1. CrCoRh2 in I4/mmm: r²SCAN density of states at the Fermi level 0.72 per eV per atom